First-principles data

We ran LDA on Ga2CO (P-6m2) and found that its unit-cell volume (4 atoms) is 44.92 Å³ and its volume per atom is 11.23 Å³.
We ran PET-MAD-S 1.6 (machine-learned potential) on orthorhombic TaRuAl (Amm2) and found that its unit-cell volume (Z = 8) is 366.9 Å³.
When tetragonal Hg₄PaI₅ (I4/m) is calculated with r2SCAN+rVV10, the unit-cell volume is 800.6 Å³ and the number of atoms in the cell is 20.
We ran r2SCAN+D3(BJ) on NaMgSb (F-43m) and found that its unit-cell volume is 327.0 Å³ and its number of formula units Z is 4.
When LaO(OH) (Pmn21) is calculated with r2SCAN, the unit-cell volume is 105.7 Å³ and the number of formula units Z is 2.
When tetragonal AgHg₂InSe₄ (I4̄2m) is calculated with r2SCAN+rVV10, the unit-cell volume is 452.6 Å³ and the number of formula units Z is 2.
We ran r2SCAN on tetragonal V₅Pt₄Ni (P4/mmm) and found that its unit-cell volume (10 atoms) is 135.8 Å³.
We ran r2SCAN on orthorhombic ordered TiSn₀.₅Si₀.₅O₄ (Pmmm) and found that its unit-cell volume (12 atoms) is 123.4 Å³ and its volume per atom is 10.29 Å³.
When tetragonal K₅AgO₂Se (P4/mmm) is calculated with HSE06, the unit-cell volume (Z = 1) is 258.0 Å³.
When tetragonal Ti₃Ru₂Ga (P4/mmm) is calculated with PBEsol, the unit-cell volume (6 atoms) is 86.94 Å³.
When monoclinic Hf₃TeSe₂H₃I₃ (Cm) is calculated with HSE06+D3, the unit-cell volume is 509.2 Å³ and the number of atoms in the cell is 24.
When Tb6Er2YSc3 (C2/m) is calculated with r2SCAN, the unit-cell volume is 728.6 Å³ and the number of atoms in the cell is 24.
When tetragonal ZrTi₂Ru (P4/mmm) is calculated with rev-vdW-DF2, the unit-cell volume (Z = 1) is 67.65 Å³.
When monoclinic AuSnAs (C2) is calculated with SevenNet-0 (machine-learned potential) (remark: doubtful: it relaxed to a cell whose proportions differ from the given one's by over 8%), the unit-cell volume is 338.8 Å³, the number of formula units Z is 4 and the volume per atom is 28.24 Å³.
We ran r2SCAN+rVV10 on HfNbRuN3 (P312) and found that its unit-cell volume (12 atoms) is 129.3 Å³.
When triclinic C₇H₈N₆O₂S (P1̄) is calculated with r2SCAN+rVV10, the unit-cell volume (Z = 2) is 472.8 Å³.